| Crystal | Symmetry | System | Method | Remark | Solution energy referenced to the solute's elemental chemical potential [eV] |
|---|---|---|---|---|---|
| C1 Ga2 Mo2 | P63/mmc, hexagonal | dilute nitrogen dopant on a carbon site | r2SCAN | with a chemical potential of -0.13 eV for the replaced atom | -0.26 |
| WC-type NbN | - | phosphorus dissolved at low concentration | r2SCAN | it replaces N; with a chemical potential of -2.17 eV for the replaced atom | 0.80 |